Calculated properties

| formula | symmetry | functional | remark | result |
|---|---|---|---|---|
| mercury sulfide (HgS) | P6₃/mmc | r2SCAN | - | volume of the conventional unit cell (4 atoms) 86.74 Å³ |
| YAu₂Ga₂ | I4/mmm | r2SCAN | - | volume of the conventional unit cell 195.7 Å³; number of atoms in the cell 10 |
| CsLaF₄ | P4/mmm | r2SCAN | - | volume of the conventional unit cell (6 atoms) 118.3 Å³ |
| C4H5N3Te | P-1 | r2SCAN+D3(BJ) | - | volume of the conventional unit cell 297.2 Å³; number of formula units Z 2; volume per atom 11.43 Å³ |
| Sc2HfRh2 | P-3m1 | HSE06 | - | volume of the conventional unit cell 98.45 Å³; number of formula units Z 1 |
| BePb₄SSe₄ | I4mm | rev-vdW-DF2 | - | volume of the conventional unit cell 535.7 Å³; number of atoms in the cell 20 |
| Sr₂InSnO₆ | P2₁/c | r2SCAN | - | volume of the conventional unit cell 275.8 Å³; number of atoms in the cell 20 |
| Ba₃B₂C₄N₄ | C2/m | r2SCAN+rVV10 | - | volume of the conventional unit cell (Z = 2) 485.4 Å³; volume per atom 18.67 Å³ |
| Tl4RaSe7 | Pmn21 | r2SCAN | - | volume of the conventional unit cell 766.3 Å³; number of atoms in the cell 24; volume per atom 31.93 Å³ |
| RhCu | P6̄m2 | PET-OMat-S (machine-learned potential) | - | volume of the conventional unit cell (Z = 1) 26.42 Å³; volume per atom 13.21 Å³ |
| CuS₂C₂O₆Cl₆ | P1̄ | LDA | doubtful | volume of the conventional unit cell (17 atoms) 256.4 Å³ |
| Fe₁₃Si₂ | P1̄ | r2SCAN | - | volume of the conventional unit cell (Z = 1) 172.9 Å³ |
| Sc3TiB8 | Fmmm | r2SCAN | - | volume of the conventional unit cell 462.7 Å³; number of formula units Z 4; volume per atom 9.640 Å³ |
| ScBePS | P3m1 | r2SCAN+rVV10 | - | volume of the conventional unit cell (Z = 1) 67.52 Å³ |
| Li₂LaPt₂As₂ | R3̄m | r2SCAN | - | volume of the conventional unit cell (hexagonal axes) 383.0 Å³; number of formula units Z 3; volume per atom 18.24 Å³ |
| La₃Rh₄Ge₄ | Immm | PBEsol | - | volume of the conventional unit cell (22 atoms) 438.5 Å³ |
| Ti2RuCu | P4mm | PET-OMat-S (machine-learned potential) | - | volume of the conventional unit cell 58.44 Å³; number of atoms in the cell 4 |
| LaAgIn₅ | P4/mmm | HSE06 | - | volume of the conventional unit cell (7 atoms) 181.6 Å³ |
| Ga₂SnBr₆ | R3 | r2SCAN+rVV10 | - | volume of the conventional unit cell (hexagonal axes) 874.3 Å³; number of atoms in the cell 27 |
| Ba₂Ca₃Sb₃As | P6₃/mcm | r2SCAN | - | volume of the conventional unit cell 628.2 Å³; number of formula units Z 2; volume per atom 34.90 Å³ |
| La₃Mg₄Sc | P4/mmm | HSEsol | - | volume of the conventional unit cell 229.0 Å³; number of formula units Z 1 |
| NbCo₆Ge₆ | P6/mmm | PBEsol | - | volume of the conventional unit cell 162.8 Å³; number of formula units Z 1 |
| MgZn₃F₈ | Immm | SevenNet-l3i5+D3(BJ) (machine-learned potential) | - | volume of the conventional unit cell 282.3 Å³; number of atoms in the cell 24 |
| BaPdSn₂ | Cmcm | r2SCAN | - | volume of the conventional unit cell 449.6 Å³; number of atoms in the cell 16 |